With r²SCAN, we obtain for LaRu (Pnma, #62) a quadrupole coupling size (Ru) of 49.3 MHz and a highest NQR line (Ru) of 14.7 MHz.
Calculations on Ge₂Ni₄Sc₃Si₂ (Immm, #71) with r²SCAN yield a quadrupole coupling size (Ge) of 28.1 MHz, a highest NQR line (Ge) of 4.50 MHz, a field gradient Vzz (Si) of 2.97 ×10²¹ V/m² and a field gradient's asymmetry (Si) of 0.48.
Calculations on NiPt₂Zn (Pmmm, #47) with r²SCAN yield a quadrupole coupling size (Zn) of 6.90 MHz and a highest NQR line (Zn) of 1.92 MHz.
Calculations on Ca₂GaIr₄P₃ (P-4m2, #115) with r²SCAN yield a quadrupole coupling size (Ga) of 22.1 MHz and a highest NQR line (Ga) of 11.0 MHz.
Calculations on Au₃BiSr₄ (I4/mmm, #139) with r²SCAN yield a quadrupole coupling size (Bi) of 87.3 MHz and a highest NQR line (Bi) of 14.6 MHz.
With r2SCAN+U, we obtain for Rb2MgV3F12 (C2/m) a quadrupole coupling size (Mg) of 2.85 MHz and a highest NQR line (Mg) of 0.806 MHz.
Calculations on Cl₄F₂Rb₂Th (C2/m, #12) with r2SCAN+rVV10 yield a quadrupole coupling size (Th) of 3277 MHz, a highest NQR line (Th) of 963 MHz, a field gradient Vzz (Cl) of -2.86 ×10²¹ V/m², a field gradient's asymmetry (Cl) of 0.90, a quadrupole coupling size (Cl) of 5.65 MHz and a highest NQR line (Cl) of 3.18 MHz.
With r²SCAN, we obtain for Au₃K₅O₂Rb₂ (I4/mmm, #139) a quadrupole coupling size (O) of 0.239 MHz and a highest NQR line (O) of 0.072 MHz.